Task: estimate the r²SCAN+rVV10 result for tetragonal Mg2AuInSe4 (I-42m).
Answer: NN Mg–Se separation 2.56 Å, NN In–Se separation 2.59 Å and NN Au–Se separation 2.62 Å

Task: estimate the r2SCAN meta-GGA result for monoclinic CaRuN3 (P2/m).
Answer: shortest N–N distance 1.20 Å, NN Ru–N separation 1.84 Å and NN Ca–N separation 2.48 Å

Q: What does r2SCAN meta-GGA give for tetragonal Y2Pt4GaGe3 (P-4m2)?
A: The NN Pt–Ge separation is 2.41 Å, the NN Pt–Ga separation is 2.51 Å and the NN Y–Ge separation is 3.23 Å.

Task: estimate the r2SCAN meta-GGA result for monoclinic BaTe4O9 (C2/c).
Answer: NN Te–O separation 1.83 Å and NN Ba–O separation 2.66 Å

Task: estimate the r2SCAN meta-GGA result for tetragonal NiPdPtAu (P4mm).
Answer: NN Ni–Pt separation 2.56 Å, NN Ni–Pd separation 2.58 Å and shortest Au–Au distance 2.80 Å

Q: What does r2SCAN meta-GGA give for tetragonal Ba4Ru3O10 (I4/mmm)?
A: The NN Ru–O separation is 1.99 Å and the NN Ba–O separation is 2.71 Å.

Q: What does r²SCAN+rVV10 give for tetragonal Ba4SbSe2Br (I4/mmm)?
A: The NN Ba–Sb separation is 3.33 Å, the NN Ba–Br separation is 3.37 Å and the NN Ba–Se separation is 3.37 Å.

Q: What does r²SCAN+rVV10 give for cubic Fr2NaLaCl6 (Fm-3m)?
A: The NN Na–Cl separation is 2.71 Å, the NN La–Cl separation is 2.76 Å and the NN Fr–Cl separation is 3.87 Å.

Q: What does r2SCAN meta-GGA give for orthorhombic SrMg5In6 (Cmmm)?
A: The NN Mg–In separation is 3.07 Å, the shortest Mg–Mg distance is 3.08 Å and the NN Sr–In separation is 3.34 Å.

Task: estimate the r²SCAN+rVV10 result for triclinic C12H12CuN2O7S (P-1).
Answer: NN H–O separation 0.99 Å, NN N–H separation 1.02 Å, NN H–C separation 1.08 Å, NN C–O separation 1.24 Å, NN N–C separation 1.34 Å and shortest C–C distance 1.36 Å

Q: What does r2SCAN meta-GGA give for hexagonal MgTi4InN2 (P-6m2)?
A: The NN Ti–N separation is 2.08 Å, the NN Ti–In separation is 2.98 Å and the shortest Mg–Mg distance is 3.07 Å.

Q: What does r2SCAN meta-GGA give for tetragonal La2Au3ZnIn4 (P-4m2)?
A: The NN Au–In separation is 2.66 Å, the NN Zn–In separation is 2.72 Å and the NN La–In separation is 3.48 Å.

Q: What does r2SCAN meta-GGA give for rhombohedral Rb2AlU3O12 (R-3m)?
A: The NN Al–O separation is 1.89 Å, the NN U–O separation is 1.94 Å and the NN Rb–O separation is 3.29 Å.

Task: estimate the r²SCAN+rVV10 result for rhombohedral KLi2NpBr6 (R3).
Answer: NN Li–Br separation 2.67 Å, NN Np–Br separation 2.91 Å and NN K–Br separation 3.14 Å

Task: estimate the r²SCAN+rVV10 result for PdBi4 (P4/nbm).
Answer: NN Pd–Bi separation 2.93 Å

Q: What does r²SCAN+U give for monoclinic CrTi2F9 (C2)?
A: The NN Cr–F separation is 1.89 Å and the NN Ti–F separation is 1.91 Å.

Q: What does r2SCAN meta-GGA give for monoclinic MnNi6Cu5 (P2/m)?
A: The NN Ni–Cu separation is 2.47 Å, the shortest Cu–Cu distance is 2.48 Å and the NN Mn–Ni separation is 2.50 Å.

Q: What does r²SCAN+rVV10 give for hexagonal ScHBrCl (P63mc)?
A: The NN Sc–H separation is 2.04 Å, the NN Sc–Cl separation is 2.64 Å and the NN H–Br separation is 2.74 Å.

Task: estimate the r2SCAN meta-GGA result for orthorhombic Ni8Zn2As (Immm).
Answer: NN Ni–As separation 2.25 Å, NN Ni–Zn separation 2.41 Å and shortest Ni–Ni distance 2.45 Å

Task: estimate the r2SCAN meta-GGA result for monoclinic YSiS3 (P21/c).
Answer: NN Si–S separation 2.11 Å and NN Y–S separation 2.75 Å

Task: estimate the r2SCAN meta-GGA result for Hf3Zr2Pt3 (P63/mcm).
Answer: shortest Zr–Zr distance 2.66 Å and NN Hf–Pt separation 2.82 Å

Q: What does r²SCAN+rVV10 give for CsNaB2Cl8 (P-3)?
A: The NN B–Cl separation is 1.86 Å, the NN Na–Cl separation is 2.82 Å and the NN Cs–Cl separation is 3.54 Å.

Q: What does r2SCAN meta-GGA give for monoclinic Y8Ni2Pd (C2/m)?
A: The NN Y–Ni separation is 2.67 Å and the NN Y–Pd separation is 2.99 Å.

Q: What does r2SCAN meta-GGA give for trigonal Rb3Li2HgF9 (P-3m1)?
A: The NN Li–F separation is 1.86 Å, the NN Hg–F separation is 2.08 Å and the NN Rb–F separation is 2.88 Å.